Sc9ZrAl2 [P4/mmm] by r2SCAN meta-GGA -> formation energy from the elements -0.1 eV/atom